Calculated properties

Li$_{4}$UO$_{5}$ [I4/m] by PET-OMat, quasi-harmonic to first order, at constant pressure (on a structure that the potential relaxed and DFT didn't) -> heat capacity at constant pressure at 300 K by a learned potential 209 J/(mol K)
LiY$_{2}$Pd$_{2}$ [P4/mbm] by a learned potential, quasi-harmonic to first order, at constant pressure, on a structure that the potential relaxed and DFT didn't -> heat capacity at constant pressure at 300 K by a learned potential 120.5 J/(mol K)
LuBe$_{2}$B$_{6}$ [Immm] by a learned potential, quasi-harmonic to first order, at constant pressure, on a structure that the potential relaxed and DFT didn't -> heat capacity at constant pressure at 300 K by a learned potential 141.3 J/(mol K)
Sc3P [Pnma] by a learned potential, quasi-harmonic to first order, at constant pressure, on a structure that the potential relaxed and DFT didn't -> heat capacity at constant pressure at 300 K by a learned potential 92.4 J/(mol K)
Ca$_{2}$Pd$_{3}$Ge$_{4}$ [Cmcm] by a learned potential, quasi-harmonic to first order, at constant pressure, on a structure that the potential relaxed and DFT didn't -> heat capacity at constant pressure at 300 K by a learned potential 219.6 J/(mol K)
beta-Er$_{2}$Si$_{2}$O$_{7}$ by PET-OMat, quasi-harmonic to first order, at constant pressure (on a structure that the potential relaxed and DFT didn't) -> heat capacity at constant pressure at 300 K by a learned potential 194 J/(mol K)
MoNi$_{2}$B [Cmcm] by a learned potential, quasi-harmonic to first order, at constant pressure, on a structure that the potential relaxed and DFT didn't -> heat capacity at constant pressure at 300 K by a learned potential 85.6 J/(mol K)
Tm$_{4}$IrHg$_{3}$ [Im$\bar{3}$m] by a learned potential, quasi-harmonic to first order, at constant pressure, on a structure that the potential relaxed and DFT didn't -> heat capacity at constant pressure at 300 K by a learned potential 202.4 J/(mol K)
Ba2VSi2O7Br [P4bm] by a learned potential, quasi-harmonic to first order, at constant pressure, on a structure that the potential relaxed and DFT didn't -> heat capacity at constant pressure at 300 K by a learned potential 240 J/(mol K)
Sm$_{3}$Er$_{3}$Tl$_{2}$ [Im$\bar{3}$m] by a learned potential, quasi-harmonic to first order, at constant pressure, on a structure that the potential relaxed and DFT didn't -> heat capacity at constant pressure at 300 K by a learned potential 200.8 J/(mol K)
NaLa$_{3}$O$_{4}$ [Pm$\bar{3}$m] by a learned potential, quasi-harmonic to first order, at constant pressure, on a structure that the potential relaxed and DFT didn't -> heat capacity at constant pressure at 300 K by a learned potential 179.2 J/(mol K)
YNiSi [Pnma] by a learned potential, quasi-harmonic to first order, at constant pressure, on a structure that the potential relaxed and DFT didn't -> heat capacity at constant pressure at 300 K by a learned potential 70.2 J/(mol K)